DFT results

At the DFT (r2SCAN) level, KLi3Au2 (space group P4/nmm) (no spin) shows a mass density of 4.78 g/cm^3, a cohesive energy (E<sub>coh</sub>) of 2.43 eV atom⁻¹ and a density of states at the Fermi level of 0.354 per eV per atom.
At the DFT (r2SCAN) level, Li2AgP (space group P63/mmc) shows a mass density of 4.08 g/cm^3, an E<sub>compound</sub> − E<sub>competing</sub> phases of 5 meV atom⁻¹, a cohesive energy (E<sub>coh</sub>) of 2.90 eV atom⁻¹ and a density of states at the Fermi level of 0.06 per eV per atom.
According to DFT (r2SCAN), Ba3U4O13 (space group I4/mmm) has a mass density of 8.16 g/cm^3, an E<sub>compound</sub> − E<sub>competing</sub> phases of 152 meV atom⁻¹ and a cohesive energy (E<sub>coh</sub>) of 6.64 eV atom⁻¹.
At the r²SCAN+U level, Rb2Li3Mn3O8 (space group C222) shows a mass density of 2.77 g/cm^3.
At the DFT (PBEsol) level, AgCuZnBr4 (space group Pc) shows a mass density of 4.95 g/cm^3.
According to r²SCAN+rVV10, triclinic Sr(H<sub>2</sub>PO<sub>4</sub>)<sub>2</sub>·H<sub>2</sub>O (space group P-1) has a mass density of 2.57 g/cm^3, an E<sub>compound</sub> − E<sub>competing</sub> phases of 9 meV atom⁻¹ and a cohesive energy (E<sub>coh</sub>) of 4.64 eV atom⁻¹.
At the DFT (LDA) level, cubic IrLi<sub>2</sub>Zn (space group F-43m) shows a mass density of 9.06 g/cm^3 and a density of states at the Fermi level of 0.28 per eV per atom.
At the r²SCAN+rVV10 level, BaBiO2Cl (space group Cmcm) shows a mass density of 6.39 g/cm^3, an E<sub>compound</sub> − E<sub>competing</sub> phases of -62 meV atom⁻¹ and a cohesive energy (E<sub>coh</sub>) of 4.66 eV atom⁻¹.
At the r²SCAN+rVV10 level, trigonal S<sub>2</sub>ScTl (space group P3m1) shows a mass density of 5.26 g/cm^3 and a cohesive energy (E<sub>coh</sub>) of 4.70 eV atom⁻¹.
At the DFT (r2SCAN) level, tetragonal HgTeTl<sub>2</sub> (space group I4/mcm) (spin polarisation off) shows a mass density of 9.21 g/cm^3, a cohesive energy (E<sub>coh</sub>) of 1.94 eV atom⁻¹ and a density of states at the Fermi level of 0.032 per eV per atom.
At the r²SCAN+rVV10 level, SnGe4Te5 (space group P21/m) shows a mass density of 6.17 g/cm^3 and a cohesive energy (E<sub>coh</sub>) of 3.29 eV atom⁻¹.
According to DFT (r2SCAN), tetragonal Al<sub>2</sub>CdO<sub>4</sub> (space group I-4) has a mass density of 4.10 g/cm^3, an E<sub>compound</sub> − E<sub>competing</sub> phases of 62 meV atom⁻¹ and a cohesive energy (E<sub>coh</sub>) of 5.46 eV atom⁻¹.
According to DFT (r2SCAN), monoclinic Ag<sub>2</sub>NbRbSe<sub>4</sub> (space group C2/m) has a mass density of 4.96 g/cm^3, an E<sub>compound</sub> − E<sub>competing</sub> phases of 35 meV atom⁻¹ and a cohesive energy (E<sub>coh</sub>) of 3.65 eV atom⁻¹.
At the DFT (r2SCAN) level, LiMg2Sn2 (space group R-3m) shows a mass density of 4.16 g/cm^3, a cohesive energy (E<sub>coh</sub>) of 2.42 eV atom⁻¹ and a density of states at the Fermi level of 0.299 per eV per atom.
Experimentally, Ba3N2 (phase not stated) has a density of 4.783 g/cm³ (298 K). At the DFT (r2SCAN) level, trigonal Ba<sub>3</sub>N<sub>2</sub> (space group P-3m1) shows a mass density of 4.75 g/cm^3, a cohesive energy (E<sub>coh</sub>) of 3.68 eV atom⁻¹ and a density of states at the Fermi level of 0.519 per eV per atom.
According to DFT (PBEsol), TaSiGe2 (space group R-3m) has a mass density of 8.756 g/cm^3, an average nearest-neighbour interatomic distance of 2.575 Å, an a-axis length of 3.312 Å, a c lattice constant of 21.21 Å and an average Ge-site bond length (6 nearest neighbors) of 2.605 Å.